First-principles data

Task: estimate the DFT (PBE) result for Fe₄Pd in I4/mmm (remark: other calculations of this phase find no net moment).
Answer: net magnetic moment 11.11 μB per formula unit

Q: What does r2SCAN meta-GGA give for La2AlCr2N5 in P-1?
A: The total spin moment is 0.00 μB per formula unit.

Q: What does r2SCAN meta-GGA give for RbHf3NbN5 in R3m?
A: The total spin moment is 0.00 μB/formula unit.

Task: estimate the r2SCAN+rVV10 result for Ca₂HgN₂ in I4/mmm.
Answer: magnetic moment 0.00 μB/formula unit

Task: estimate the r2SCAN meta-GGA result for double perovskite Ba₂LuNbO₆.
Answer: net moment per formula unit 0.00 μB

Task: estimate the HSE06 hybrid DFT result for BiRbSn in P6₃mc.
Answer: net magnetic moment 0.00 μB/formula unit

Q: What does r2SCAN meta-GGA give for MoO₆W in Pc?
A: The net magnetic moment is 0.00 μB per formula unit.

Task: estimate the DFT (PBEsol) result for Mg₂O₄Ru in Cmce (remark: another spin order may be lower).
Answer: total spin moment per formula unit 1.96 μB

Q: What does r2SCAN+rVV10 give for CsGeS₅Ta in P1̄?
A: The magnetic moment per formula unit is 0.00 μB.

Task: estimate the r2SCAN+rVV10 result for Co₆IrNi₂Pt in Pm (remark: another spin order may be lower).
Answer: magnetic moment 13.56 μB per formula unit

Task: estimate the r2SCAN meta-GGA result for AgF₆O₂V₃ in P2₁/c (remark: another spin order may be lower).
Answer: total spin moment 6.0 μB per formula unit

Task: estimate the r2SCAN meta-GGA result for Tl12Si5O16 in I23.
Answer: total magnetization 0.00 μB per formula unit